formula, space group, theory, result
Hf2Ti3N4, P-3m1, r2SCAN, unit cell volume (Z = 1) 103.1 Å³
K2FeTcO6, Fm-3m, r2SCAN+U, unit cell volume (Z = 4) 478.4 Å³
NbIn3, Fmmm, r2SCAN, volume of the conventional unit cell (Z = 4) 332.4 Å³
LiPd2Mg, Fm-3m, PET-OMat-S (machine-learned potential), volume of the unit cell (16 atoms) 237.7 Å³; volume per atom 14.86 Å³
SrCuTiO4, I4mm, SevenNet-0 (machine-learned potential), unit cell volume (Z = 2) 168.3 Å³; volume per atom 12.02 Å³
Sn2PtS3Se3, Cm, r2SCAN+rVV10, unit cell volume (18 atoms) 417.7 Å³
BaS3, P-42_1m, r2SCAN, cell volume 201.7 Å³; number of atoms in the cell 8
Ga3AlP2Sb2, P3m1, optPBE-vdW, unit-cell volume 205.2 Å³; number of formula units Z 1; volume per atom 25.65 Å³
BaSrBiFeO6, F-43m, r2SCAN+U, unit cell volume (Z = 4) 549.6 Å³
ThMnFeGa2, I-4m2, r2SCAN, volume of the unit cell 186.1 Å³; number of formula units Z 2; volume per atom 18.61 Å³
RbK2AgO2, I4/mmm, PBEsol, conventional cell volume 271.4 Å³; number of atoms in the cell 12; volume per atom 22.61 Å³
ordered V3Sn0.5Ge0.5, Pm-3, HSE06, conventional cell volume (8 atoms) 111.9 Å³